parkerite-type Bi2Ni3Se2 by r²SCAN → stiffness coefficient c46 8.4 GPa
monoclinic Y5S7 (C2/m) by r²SCAN → stiffness coefficient c44 25.9 GPa, stiffness coefficient c55 41.0 GPa, stiffness coefficient c66 57.1 GPa, stiffness coefficient c15 -6.2 GPa, stiffness coefficient c25 -1.8 GPa, stiffness coefficient c35 0.9 GPa